B4NP2As (space group Pmm2)
functional: HSE06+D3(BJ)
conventional cell volume (8 atoms): 111.7 Å³
volume per atom: 13.97 Å³

Mg3Y3RhAgAu (space group P-6)
functional: PBEsol
conventional cell volume: 195.4 Å³
number of atoms in the cell: 9
volume per atom: 21.71 Å³